Simulation summary

With SevenNet-0 (machine-learned potential), we obtain for W2CrAlN2 (P4mm, no. 99) (remark: doubtful: it relaxed to a cell whose proportions differ from the given one's by over 8%) a unit cell volume of 64.19 Å³, a number of atoms in the cell of 6 and a volume per atom of 10.70 Å³.
With LDA, we obtain for ordered CdBr0.75Cl1.25 (Pm, no. 6) a unit cell volume (12 atoms) of 282.8 Å³.
With GFN1-xTB (tight binding), we obtain for In5P3As2 (Imm2, no. 44) a unit cell volume of 542.5 Å³ and a number of formula units Z of 2.
With LDA, we obtain for Pb2HfNbO6 (Fm-3m, no. 225) a unit cell volume (40 atoms) of 532.5 Å³ and a volume per atom of 13.31 Å³.